Calculated properties

crystal & space group & functional & result \\
\hline
Ag1 Al2 Cu3 Pt2 & R3m & r²SCAN & conventional cell volume (hexagonal axes, 24 atoms) 328.1 Å³ \\
Ga1 Nb15 & Pm$\bar{3}$m & r²SCAN & conventional cell volume (Z = 1) 285.1 Å³ \\